Nb10 Si7 [P-31m], (0001) surface, terminated by half a layer of Nb2Si, with 3 Si beneath by DFT-r2SCAN => surface energy 2.2 J/m2
Sb1 Te2 [P-3m1], (11-22) surface by r2SCAN+D4 (remark: perhaps lowered by a distortion) => surface energy 0.2 J/m2
Ag1 Au2 Zn4 [R-3m], (0001) surface, film 20.7 angstroms in thickness by DFT-HSE06 (remark: doubtful: it includes the strain energy of another functional's geometry) => surface energy 0.8 J/m2
Heusler Ni2TiGa [Fm-3m], (110) surface, ending in Ni2TiGa over Ni2TiGa by DFT-r2SCAN => surface energy 1.9 J/m2
Mg2 Te3 Zn1 [Cc], (010) surface, film 13.4 angstroms in thickness by DFT (LDA) (remark: doubtful: it includes the strain energy of another functional's geometry) => surface energy 0.5 J/m2
chalcopyrite AgAlS2 [I-42d], (102) surface by r2SCAN+rVV10 => surface energy 0.8 J/m2
AlB2-type VB2 [P6/mmm], (10-11) surface, ending in B over V by DFT-r2SCAN => surface energy 2.1 J/m2
Ga1 Ni2 [P63/mmc], (10-12) surface, spin polarization neglected by DFT-r2SCAN => surface energy 1.8 J/m2
barium hexafluorogermanate [R-3m], (10-10) surface, terminated by F (out of 3 F), with 2 F (out of 3 F) and BaGe beneath by DFT-r2SCAN => surface energy 0.4 J/m2
Co1 Pd5 Si2 [P-1], (010) surface by DFT-r2SCAN => surface energy 1.6 J/m2
K4AgCl5 [I4], (100) surface, 9.5 Å film by r2SCAN+D4 (remark: doubtful: it includes the strain energy of another functional's geometry) => surface energy 0.2 J/m2
As2 Bi2 O5 S1 [P-1], (001) surface by r2SCAN+D4 => surface energy 0.4 J/m2
Br2 Cd1 Cl3 Tl3 [C2/m], (113) surface by r2SCAN+rVV10 => surface energy 0.3 J/m2
La4 O4 Se3 [Amm2], (100) surface, terminated by half a layer of LaOSe, with LaO beneath by DFT-r2SCAN => surface energy 0.8 J/m2
lead hafnate [R3c], (01-12) surface, alternative termination by DFT-r2SCAN => surface energy 1.1 J/m2
cobalt pyrovanadate [C2/m], (110) surface, film 9.8 angstroms in thickness by DFT-PBEsol => surface energy 0.5 J/m2